DFT results

[DFT (r2SCAN)] L21-TiNi2Al: volume of the conventional unit cell = 200.3 Å³, number of formula units Z = 4
[DFT (r2SCAN)] KLa2OsO6 (P21/c): volume of the conventional unit cell (20 atoms) = 299.8 Å³, volume per atom = 14.99 Å³
[DFT (r2SCAN)] Lu2O2Te (Pnma): volume of the conventional unit cell = 382.6 Å³, number of atoms in the cell = 20
[DFT (r2SCAN)] Ca2InBi5 (I4/mmm): volume of the conventional unit cell (16 atoms) = 482.7 Å³
[DFT (r2SCAN)] Si3Ge (C2/m): volume of the conventional unit cell (16 atoms) = 331.6 Å³, volume per atom = 20.72 Å³
[DFT-PBEsol] La5TlS4 (I4/m): volume of the conventional unit cell (20 atoms) = 525.3 Å³, volume per atom = 26.26 Å³
[r²SCAN+rVV10] La2NiSb2 (P63/mmc): volume of the conventional unit cell = 277.9 Å³, number of atoms in the cell = 10
[PBE+D3(BJ)] AlBN2 (P-4m2): volume of the conventional unit cell (Z = 1) = 32.31 Å³
[r²SCAN+D4] H2SeO3 (P-1): volume of the conventional unit cell (Z = 2) = 134.8 Å³, volume per atom = 11.23 Å³
[r²SCAN+D3(BJ)] TaIr2RuSi2 (I4mm): volume of the conventional unit cell = 324.2 Å³, number of formula units Z = 4
[PET-OMAD-S (machine-learned potential)] PbZn3Te4 (R3m): volume of the conventional unit cell (hexagonal axes) = 758.4 Å³, number of formula units Z = 3, volume per atom = 31.60 Å³
[r²SCAN+U] Magnéli phase V8O15: volume of the conventional unit cell = 462.3 Å³, number of atoms in the cell = 46
[DFT-PBEsol] TiFe2C (Fm-3m): volume of the conventional unit cell = 150.9 Å³, number of atoms in the cell = 16, volume per atom = 9.433 Å³
[hybrid DFT (HSE06)] In2PSb (Cm): volume of the conventional unit cell (16 atoms) = 480.3 Å³, volume per atom = 30.02 Å³
[DFT (r2SCAN)] Ti3Nb2N4 (P-3m1): volume of the conventional unit cell = 97.65 Å³, number of formula units Z = 1, volume per atom = 10.85 Å³
[DFT (LDA)] B1 indium nitride: volume of the conventional unit cell = 98.14 Å³, number of formula units Z = 4